{"compound": "Bi₂SSe₂", "space_group": "Immm", "method": "r2SCAN with spin–orbit coupling", "remark": "The undoped crystal's own electrons and holes change the coefficient by 10 μV/K or more up to 10¹⁹ per cm³ at 300 K, up to 10²⁰ at 600 K and up to 10²⁰ at 900 K, and the second set's often at heavier doping and lower temperature too. Those values, of which some even have their sign reversed, hang on the gap, and on giving electrons and holes the same relaxation time. r2SCAN usually makes a gap too narrow. HSE06 gives these bands a gap of 0.10 eV", "S (undoped, 300 K) [μV/K]": -9, "S (undoped, 600 K) [μV/K]": -32, "S (undoped, 900 K) [μV/K]": -71}
{"compound": "CaCuBi", "space_group": "P63/mmc", "method": "r2SCAN with spin–orbit coupling", "remark": "The undoped crystal's own electrons and holes change the coefficient by 10 μV/K or more up to 10²⁰ per cm³ at 300 K, up to 10²⁰ at 600 K and up to 10²⁰ at 900 K, and the second set's often at heavier doping and lower temperature too. Those values, of which some even have their sign reversed, hang on the overlap, and on giving electrons and holes the same relaxation time. r2SCAN can close a real gap", "Seebeck coefficient S_a of the undoped material at 300 K [μV/K]": -41, "Seebeck coefficient S_a of the undoped material at 600 K [μV/K]": -53, "Seebeck coefficient S_a of the undoped material at 900 K [μV/K]": -49, "S_c (undoped, 300 K) [μV/K]": -19, "S_c (undoped, 600 K) [μV/K]": -31, "S_c (undoped, 900 K) [μV/K]": -58}